Simulation summary

r2SCAN+D3(BJ)-ATM gives TiF (titanium fluoride) (R-3m, no. 166) a cell volume (hexagonal axes) of 156.1 Å³, a number of atoms in the cell of 12 and a volume per atom of 13.01 Å³.
vdW-DF-cx gives Cd2PCl (R3m) a conventional cell volume (hexagonal axes) of 333.6 Å³, a number of atoms in the cell of 12 and a volume per atom of 27.80 Å³.
LDA predicts that Ta2O5 (Pmmn) has a conventional cell volume (Z = 2) of 190.4 Å³.
PET-OMat-S (machine-learned potential) gives Hf$_{2}$TiNb$_{2}$N$_{5}$ (hafnium titanium niobium nitride) (R3m, no. 160) a unit cell volume (hexagonal axes) of 331.4 Å³ and a number of atoms in the cell of 30.